Computed values

- Ta4NiS8 (P63/mmc): r2SCAN absolute local spin moment on Ni including SOC 1.22 μB, total spin moment M_spin with spin–orbit coupling (SOC) 1.66 μB per formula unit
- RbUOsO6 (Imma): r2SCAN absolute local spin moment on Os including SOC 0.94 μB, total spin moment M_spin with spin–orbit coupling (SOC) 0.06 μB per formula unit
- PuK2SbTe4 (P2/m): r2SCAN+rVV10 absolute local spin moment on Pu including SOC 4.77 μB, total spin moment M_spin with spin–orbit coupling (SOC) 4.86 μB per formula unit
- CaScSn (Pnma): r2SCAN absolute local spin moment on Sc including SOC 0.52 μB, total spin moment M_spin with spin–orbit coupling (SOC) 1.00 μB per formula unit
- YbFe2P2 (I4/mmm): r2SCAN absolute local spin moment on Fe including SOC 0.69 μB
- ordered Na0.5Li0.5PuBr4 (P2/m): r2SCAN+rVV10 absolute local spin moment on Pu including SOC 4.61 μB
- PdVTe2 (Pmna): r2SCAN+rVV10 absolute local spin moment on V including SOC 2.00 μB
- TlPuO3(SeO3) (P1): r2SCAN+U absolute local spin moment on Pu including SOC 1.01 μB
- UInBa2O6 (I4/m): r2SCAN+U absolute local spin moment on U including SOC 0.83 μB
- CmTeI (Pmmn): r2SCAN+rVV10 absolute local spin moment on curium including SOC 6.66 μB
- YbKFr2F6 (Fm-3m): r2SCAN absolute local spin moment on Yb including SOC 0.89 μB, total spin moment M_spin with spin–orbit coupling (SOC) 0.92 μB per formula unit
- Nb2RaF11 (Ibam): r2SCAN absolute local spin moment on Nb including SOC 0.24 μB, total spin moment M_spin with spin–orbit coupling (SOC) 1.00 μB per formula unit
- PuYSr2O6 (P21/c): r2SCAN+U absolute local spin moment on Pu including SOC 2.59 μB
- Ce3TlRb3Se8 (R-3m): r2SCAN+rVV10 absolute local spin moment on Ce including SOC 0.63 μB, total spin moment M_spin with spin–orbit coupling (SOC) 1.79 μB per formula unit
- Rb2AgCmBr6 (Fm-3m): r2SCAN+rVV10 absolute local spin moment on curium including SOC 6.54 μB
- OsNiNa2O6 (P21/c): r2SCAN+U absolute local spin moment on Ni including SOC 1.68 μB
- UNaK2Se4 (P2/m): r2SCAN+rVV10 absolute local spin moment on U including SOC 1.20 μB
- PdGaTeO6 (C2/c): r2SCAN absolute local spin moment on Pd including SOC 0.62 μB, total spin moment M_spin with spin–orbit coupling (SOC) 1.00 μB per formula unit
- IrRuNiBa3O9 (P-3m1): r2SCAN+U absolute local spin moment on Ni including SOC 1.74 μB, absolute local spin moment on Ru including SOC 1.42 μB, absolute local spin moment on Ir including SOC 0.65 μB, total spin moment M_spin with spin–orbit coupling (SOC) 1.19 μB per formula unit
- PdNiPbO4 (Imma): r2SCAN+U absolute local spin moment on Ni including SOC 1.70 μB
- ReK2Br5Cl (I4mm): r2SCAN+rVV10 absolute local spin moment on Re including SOC 1.77 μB
- CsYPuI6 (P312): r2SCAN+rVV10 absolute local spin moment on Pu including SOC 5.36 μB, total spin moment M_spin with spin–orbit coupling (SOC) 5.86 μB per formula unit
- NpIn2Ba3O9 (P-3m1): r2SCAN absolute local spin moment on Np including SOC 0.94 μB
- Cu3TlNa4F12 (Im-3): r2SCAN+U absolute local spin moment on Cu including SOC 0.60 μB, total spin moment M_spin with spin–orbit coupling (SOC) 2.00 μB per formula unit